formula, space group, theory, result
ordered Hf0.8Zr0.2N, I4/m, r2SCAN meta-GGA, density ρ 12.44 g/cm^3; E_hull (compound itself excluded from the hull) 43 meV per atom; cohesion energy 7.40 eV atom⁻¹; N(E_F) 0.30 per eV per atom
ScAgNiGa, F-43m, r2SCAN meta-GGA, density ρ 7.508 g/cm^3; average distance from each atom to its closest neighbor 2.723 Å; unit-cell edge length a 6.289 Å; d_min(Ag–any atom) 2.723 Å
Cs3KH3Br, Pmmm, r2SCAN meta-GGA, density ρ 2.970 g/cm^3; average distance from each atom to its closest neighbor 3.119 Å; unit-cell edge length a 4.508 Å; b lattice parameter 6.815 Å; cell parameter along the c axis 9.477 Å; average distance d_avg from Cs to the 6 nearest atoms 3.378 Å